Q: What does r2SCAN meta-GGA give for NdBi₂AuO₄ (P4/mmm, #123) (remark: 4f moments left out)?
A: The magnetic moment per formula unit is 0.00 μB.

Q: What does r2SCAN meta-GGA give for Li₂HgSiO₄ (Pnma, #62)?
A: The magnetic moment per formula unit is 0.00 μB.

Task: estimate the r2SCAN meta-GGA result for Ta6Nb3Mo (P21/m).
Answer: magnetic moment per formula unit 0.00 μB

Q: What does r2SCAN meta-GGA give for SrTiNb₂N₅ (Amm2, #38)?
A: The magnetic moment per formula unit is 0.00 μB.

Task: estimate the HSEsol result for CuAl₂PN₄ (P4̄2m, #111).
Answer: magnetic moment per formula unit 0.00 μB

Q: What does LDA (VWN) give for Fe₅Ga (P4/mmm, #123) (remark: another spin order may be lower)?
A: The magnetic moment per formula unit is 11.35 μB.

Q: What does r²SCAN+rVV10 give for MgHg₄Se₅ (I4̄m2, #119)?
A: The magnetic moment per formula unit is 0.00 μB.

Q: What does r²SCAN+D3 give for alpha-TiNBr?
A: The magnetic moment per formula unit is 0.00 μB.

Task: estimate the HSE06 hybrid DFT result for MnBi₂Te₄ (R3̄m, #166) (remark: other calculations of this phase find no net moment).
Answer: magnetic moment per formula unit 5.00 μB

Q: What does r2SCAN meta-GGA give for CsBOF₂ (Cmc2₁, #36)?
A: The magnetic moment per formula unit is 0.00 μB.

Q: What does r²SCAN+rVV10 give for Al₂TeS₄ (I4/m, #87)?
A: The magnetic moment per formula unit is 0.00 μB.

Task: estimate the r2SCAN meta-GGA result for Pt₂CoNiGa₂ (P1̄, #2) (remark: another spin order may be lower).
Answer: magnetic moment per formula unit 1.90 μB